First-principles data

## rhombohedral BiAlO3 in R3c
r2SCAN+U results
total spin moment per formula unit: 0.00 μB

## Sc2TeS in R-3m
r2SCAN meta-GGA results
net moment: 0.00 μB per formula unit